{"formula": "trigonal Nb2Mo2CN3", "sg": "P3m1", "xc": "DFT-PBEsol", "cell volume (8 atoms) [Å³]": 82.45}
{"formula": "trigonal BiSeI", "sg": "P3m1", "xc": "r2SCAN+rVV10", "cell volume (3 atoms) [Å³]": 103.9}
{"formula": "tetragonal Rh4CuZnGa2", "sg": "I4mm", "xc": "PET-MAD-S 1.6 (machine-learned potential)", "cell volume (Z = 4) [Å³]": 423.5, "volume per atom [Å³]": 13.23}
{"formula": "trigonal In3GaTeSe3", "sg": "P3m1", "xc": "MACE-MPA-0+D3(BJ) (machine-learned potential)", "cell volume (8 atoms) [Å³]": 239.6}
{"formula": "monoclinic BeIn15As15Te", "sg": "Cm", "xc": "HSEsol", "cell volume [Å³]": 1740, "number of atoms in the cell": 64}
{"formula": "Pb2WTeO8", "sg": "I-4", "xc": "DFT-PBEsol", "cell volume [Å³]": 355.6, "number of formula units Z": 2}
{"formula": "hexagonal AuCd", "sg": "P63/mmc", "xc": "RPBE", "cell volume (Z = 2) [Å³]": 92.73}
{"formula": "NiAu4Ag", "sg": "P4/mmm", "xc": "r2SCAN+rVV10", "cell volume [Å³]": 95.97, "number of atoms in the cell": 6, "volume per atom [Å³]": 16.00}
{"formula": "orthorhombic CdTiCSe", "sg": "Pmm2", "xc": "DFT-PBE", "cell volume [Å³]": 80.55, "number of formula units Z": 1}
{"formula": "NbOs3", "sg": "Pm-3m", "xc": "DFT-PBEsol", "cell volume (4 atoms) [Å³]": 58.83}
{"formula": "cubic TiCo4Ni", "sg": "F-43m", "xc": "mBEEF", "remark": "doubtful", "cell volume [Å³]": 280.2, "number of formula units Z": 4}
{"formula": "Cs2SnS3", "sg": "C2/m", "xc": "r2SCAN+rVV10", "cell volume [Å³]": 856.6, "number of atoms in the cell": 24}
{"formula": "orthorhombic La3Ga4", "sg": "Immm", "xc": "DFT-r2SCAN", "cell volume [Å³]": 368.8, "number of atoms in the cell": 14}
{"formula": "Pb3SiGe4", "sg": "Amm2", "xc": "DFT-PBEsol", "cell volume [Å³]": 460.0, "number of atoms in the cell": 16}
{"formula": "BaReO3", "sg": "C2/m", "xc": "DFT-r2SCAN", "cell volume (Z = 4) [Å³]": 343.6, "volume per atom [Å³]": 17.18}
{"formula": "cubic IrCuAl2", "sg": "Fm-3m", "xc": "HISS", "cell volume [Å³]": 212.0, "number of formula units Z": 4}
{"formula": "rhombohedral La2Ir3Al", "sg": "R-3m", "xc": "DFT-r2SCAN", "cell volume (hexagonal axes, 18 atoms) [Å³]": 344.9, "volume per atom [Å³]": 19.16}
{"formula": "BaNa2HfSe4", "sg": "I-42m", "xc": "DFT-HSE06", "cell volume [Å³]": 484.9, "number of formula units Z": 2, "volume per atom [Å³]": 30.31}
{"formula": "orthorhombic InAlPAs", "sg": "Pmm2", "xc": "DFT-r2SCAN", "cell volume [Å³]": 96.74, "number of atoms in the cell": 4}
{"formula": "CaPtGe", "sg": "P-62m", "xc": "DFT-r2SCAN", "cell volume [Å³]": 175.1, "number of atoms in the cell": 9, "volume per atom [Å³]": 19.46}
{"formula": "triclinic Rb2In2(Te4O10)(TeO3)2", "sg": "P-1", "xc": "DFT-HSE06", "cell volume [Å³]": 471.4, "number of atoms in the cell": 26}
{"formula": "trigonal HgCdSTe", "sg": "P3m1", "xc": "DFT (LDA)", "cell volume [Å³]": 115.9, "number of atoms in the cell": 4, "volume per atom [Å³]": 28.98}
{"formula": "tetragonal Mn2Co4GeSi", "sg": "P4/mmm", "xc": "DFT-r2SCAN", "cell volume [Å³]": 89.44, "number of formula units Z": 1}
{"formula": "rhombohedral Cs3Ag3As2", "sg": "R-3m", "xc": "DFT-PBEsol", "cell volume (hexagonal axes) [Å³]": 760.1, "number of formula units Z": 3}